Calculated properties

- WCo (Pmma): vdW-DF2 cell volume 55.90 Å³, number of formula units Z 2